{"compound": "Magnéli phase V5O9", "space_group": "#2", "method": "r2SCAN0", "net magnetization [Bohr magnetons per atom]": 0.5}